First-principles data

r2SCAN run on Ag4Au4Sn (I4/mmm) finished: volume of the unit cell (Z = 2) = 324.5 Å³
r2SCAN run on MgAuInTe3 (P1) finished: unit cell volume (Z = 1) = 201.0 Å³
RPBE run on InGaO3 (R32) finished: unit cell volume (hexagonal axes) = 363.8 Å³, number of formula units Z = 6
LDA run on Cu2SiSe3 (Cmc2_1) finished: cell volume V = 473.9 Å³, number of atoms in the cell = 24, volume per atom = 19.75 Å³
r2SCAN run on ZrMoGe2Si2 (Amm2) finished: unit-cell volume (12 atoms) = 188.5 Å³
LDA run on cadmium silicon phosphide chalcopyrite finished: volume of the unit cell = 328.9 Å³, number of atoms in the cell = 16
PET-OMat-S (machine-learned potential) run on Zr3Bi (P63/mmc) finished: volume of the conventional unit cell (Z = 2) = 185.0 Å³
r2SCAN run on BaSr3Mg2P4 (Cm) finished: unit cell volume = 558.2 Å³, number of atoms in the cell = 20